{"formula": "CsNa2Be6(BO3)5", "sg": "C2", "xc": "DFT-r2SCAN", "average on-site force constant of Cs [N/m]": 22, "average on-site force constant of Na [N/m]": 48, "average on-site force constant of Be [N/m]": 283, "average on-site force constant of B [N/m]": 668, "average on-site force constant of O [N/m]": 394}
{"formula": "Zn2Mo3O8", "sg": "P6_3mc", "xc": "r²SCAN+U", "average on-site force constant of Zn [N/m]": 152, "average on-site force constant of Mo [N/m]": 581, "average on-site force constant of O [N/m]": 243}
{"formula": "SrCa2S3", "sg": "P-3m1", "xc": "DFT-r2SCAN", "average on-site force constant of Sr [N/m]": 95, "average on-site force constant of Ca [N/m]": 83, "average on-site force constant of S [N/m]": 88}
{"formula": "S4I2O15", "sg": "P1", "xc": "r²SCAN+rVV10", "average on-site force constant of S [N/m]": 1184, "average on-site force constant of I [N/m]": 243, "average on-site force constant of O [N/m]": 359}
{"formula": "FeOsO4", "sg": "I4_1md", "xc": "r²SCAN+U", "average on-site force constant of Fe [N/m]": 209, "average on-site force constant of Os [N/m]": 587, "average on-site force constant of O [N/m]": 233}
{"formula": "EuCl3·6H2O", "sg": "P2/c", "xc": "r²SCAN+rVV10", "average on-site force constant of Eu [N/m]": 226, "average on-site force constant of O [N/m]": 565, "average on-site force constant of H [N/m]": 263, "average on-site force constant of Cl [N/m]": 50}
{"formula": "LaRu2Ge2", "sg": "I4/mmm", "xc": "DFT-r2SCAN", "average on-site force constant of La [N/m]": 78, "average on-site force constant of Ru [N/m]": 217, "average on-site force constant of Ge [N/m]": 192}
{"formula": "SrMgGe", "sg": "P4/nmm", "xc": "DFT-r2SCAN", "average on-site force constant of Sr [N/m]": 58, "average on-site force constant of Mg [N/m]": 75, "average on-site force constant of Ge [N/m]": 77}
{"formula": "ZnMn3Cr8S16", "sg": "R3m", "xc": "DFT-r2SCAN", "average on-site force constant of Zn [N/m]": 96, "average on-site force constant of Mn [N/m]": 121, "average on-site force constant of Cr [N/m]": 195, "average on-site force constant of S [N/m]": 151}
{"formula": "LuCuO2", "sg": "P6_3/mmc", "xc": "DFT-r2SCAN", "average on-site force constant of Lu [N/m]": 227, "average on-site force constant of Cu [N/m]": 178, "average on-site force constant of O [N/m]": 211}
{"formula": "B2 YIr", "xc": "DFT-r2SCAN", "average on-site force constant of Y [N/m]": 146, "average on-site force constant of Ir [N/m]": 110}
{"formula": "RbKHg2As2", "sg": "P-3m1", "xc": "r²SCAN+rVV10", "average on-site force constant of Rb [N/m]": 28, "average on-site force constant of K [N/m]": 29, "average on-site force constant of Hg [N/m]": 74, "average on-site force constant of As [N/m]": 90}
{"formula": "NaNbO2", "sg": "P6_3/mmc", "xc": "DFT-r2SCAN", "average on-site force constant of Na [N/m]": 87, "average on-site force constant of Nb [N/m]": 504, "average on-site force constant of O [N/m]": 213}
{"formula": "SnHPO3 (tin(II) phosphite)", "sg": "Cc", "xc": "r²SCAN+rVV10", "average on-site force constant of Sn [N/m]": 162, "average on-site force constant of H [N/m]": 153, "average on-site force constant of P [N/m]": 943, "average on-site force constant of O [N/m]": 323}
{"formula": "Cs2MnSnTe4", "sg": "Fddd", "xc": "r²SCAN+rVV10", "average on-site force constant of Cs [N/m]": 20, "average on-site force constant of Mn [N/m]": 79, "average on-site force constant of Sn [N/m]": 159, "average on-site force constant of Te [N/m]": 75}
{"formula": "LiSrAs", "sg": "Pnma", "xc": "DFT-r2SCAN", "average on-site force constant of Li [N/m]": 40, "average on-site force constant of Sr [N/m]": 72, "average on-site force constant of As [N/m]": 76}
{"formula": "K2MnTe2", "sg": "Ibam", "xc": "r²SCAN+rVV10", "average on-site force constant of K [N/m]": 27, "average on-site force constant of Mn [N/m]": 90, "average on-site force constant of Te [N/m]": 71}
{"formula": "Zn3MnF8", "sg": "Cm", "xc": "r²SCAN+U", "average on-site force constant of Zn [N/m]": 177, "average on-site force constant of Mn [N/m]": 182, "average on-site force constant of F [N/m]": 107}
{"formula": "Ti3TaC4", "sg": "Pm-3m", "xc": "DFT-r2SCAN", "average on-site force constant of Ti [N/m]": 255, "average on-site force constant of Ta [N/m]": 324, "average on-site force constant of C [N/m]": 259}
{"formula": "Sr2GaTaO6", "sg": "I4/m", "xc": "DFT-r2SCAN", "average on-site force constant of Sr [N/m]": 104, "average on-site force constant of Ga [N/m]": 263, "average on-site force constant of Ta [N/m]": 540, "average on-site force constant of O [N/m]": 203}
{"formula": "Na8SnSb4", "sg": "Fd-3m", "xc": "r²SCAN+rVV10", "average on-site force constant of Na [N/m]": 27, "average on-site force constant of Sn [N/m]": 131, "average on-site force constant of Sb [N/m]": 70}
{"formula": "half-Heusler GdNiSb", "xc": "DFT-r2SCAN", "average on-site force constant of Gd [N/m]": 147, "average on-site force constant of Ni [N/m]": 76, "average on-site force constant of Sb [N/m]": 136}
{"formula": "Ag2GaBSe4", "sg": "I-4", "xc": "DFT-r2SCAN", "average on-site force constant of Ag [N/m]": 48, "average on-site force constant of Ga [N/m]": 148, "average on-site force constant of B [N/m]": 175, "average on-site force constant of Se [N/m]": 152}
{"formula": "AgPdF3", "sg": "P21/m", "xc": "DFT-r2SCAN", "average on-site force constant of Ag [N/m]": 64, "average on-site force constant of Pd [N/m]": 377, "average on-site force constant of F [N/m]": 122}
{"formula": "K2Sn2Se5", "sg": "C2/c", "xc": "r²SCAN+rVV10", "average on-site force constant of K [N/m]": 26, "average on-site force constant of Sn [N/m]": 171, "average on-site force constant of Se [N/m]": 95}
{"formula": "Mn6OF11", "sg": "C2", "xc": "r²SCAN+U", "average on-site force constant of Mn [N/m]": 179, "average on-site force constant of O [N/m]": 122, "average on-site force constant of F [N/m]": 89}
{"formula": "ScAl3N4", "sg": "Cm", "xc": "DFT-r2SCAN", "average on-site force constant of Sc [N/m]": 360, "average on-site force constant of Al [N/m]": 306, "average on-site force constant of N [N/m]": 301}
{"formula": "PS2", "sg": "C2", "xc": "r²SCAN+rVV10", "average on-site force constant of P [N/m]": 199, "average on-site force constant of S [N/m]": 152}
{"formula": "SrPbGeO4", "sg": "P212121", "xc": "DFT-r2SCAN", "average on-site force constant of Sr [N/m]": 112, "average on-site force constant of Pb [N/m]": 132, "average on-site force constant of Ge [N/m]": 570, "average on-site force constant of O [N/m]": 203}
{"formula": "Ca2Cu3O5", "sg": "Cmmm", "xc": "DFT-r2SCAN", "average on-site force constant of Ca [N/m]": 108, "average on-site force constant of Cu [N/m]": 247, "average on-site force constant of O [N/m]": 161}
{"formula": "CaRh2O4", "sg": "Pnma", "xc": "DFT-r2SCAN", "average on-site force constant of Ca [N/m]": 132, "average on-site force constant of Rh [N/m]": 472, "average on-site force constant of O [N/m]": 229}
{"formula": "Ba3CaRhO6", "sg": "R-3c", "xc": "DFT-r2SCAN", "average on-site force constant of Ba [N/m]": 102, "average on-site force constant of Ca [N/m]": 155, "average on-site force constant of Rh [N/m]": 468, "average on-site force constant of O [N/m]": 127}